Computed values

compound & space group & method & lowest bright exciton energy [eV] & refractive index at λ = 589 nm from the Bethe–Salpeter equation \\
\hline
AgH$_6$IrKNa & F$\bar{4}$3m & G0W0+BSE & 4.377 & 2.179 \\